Formula	Symmetry	Theory	Remark	Result
Sn2Pb2Sb2Te	No. 166	r2SCAN meta-GGA	-	principal plasma energy ratio ħω_p,mid/ħω_p,max 0.80; solar-weighted absorptance of a planar surface 26 %; luminous transmittance in daylight (10 nm film) 9 %; localised surface plasmon Q factor (−ε1/ε2) for 350 nm light 2.22; R(350 nm) 80 %; difference in reflectivity between polarization directions at a wavelength of 350 nm 3 points
Sc3AsTe	P21/m	r2SCAN+rVV10	-	principal plasma energy ratio ħω_p,mid/ħω_p,max 0.81; solar-weighted absorptance of a planar surface 57 %; luminous transmittance in daylight (10 nm film) 46 %; localised surface plasmon Q factor (−ε1/ε2) for 633 nm light 0.00; R(633 nm) 39 %; difference in reflectivity between polarization directions at a wavelength of 633 nm 10 points
Ga8Te	No. 139	r2SCAN meta-GGA	-	principal plasma energy ratio ħω_p,mid/ħω_p,max 0.84; solar-weighted absorptance of a planar surface 10 %; luminous transmittance in daylight (200 nm film) 0.00 %; localised surface plasmon Q factor (−ε1/ε2) for 555 nm light 2.69; R(555 nm) 90 %; difference in reflectivity between polarization directions at a wavelength of 555 nm 6 points
Bi3Sr6O	No. 36	r2SCAN+rVV10	-	principal plasma energy ratio ħω_p,mid/ħω_p,max 0.56; solar-weighted absorptance of a planar surface 73 %; luminous transmittance in daylight (10 nm film) 47 %; localised surface plasmon Q factor (−ε1/ε2) for 633 nm light 0.00; R(633 nm) 31 %; difference in reflectivity between polarization directions at a wavelength of 633 nm 4 points
Rh5Tb2P2	No. 123	r2SCAN meta-GGA	-	principal plasma energy ratio ħω_p,mid/ħω_p,max 1; solar-weighted absorptance of a planar surface 41 %; luminous transmittance in daylight (200 nm film) 0.00 %; localised surface plasmon Q factor (−ε1/ε2) for 555 nm light 0.29; R(555 nm) 60 %; difference in reflectivity between polarization directions at a wavelength of 555 nm 4 points
pyrochlore V2Y2O7	-	r2SCAN meta-GGA	only rough, in a semimetal	principal plasma energy ratio ħω_p,mid/ħω_p,max 1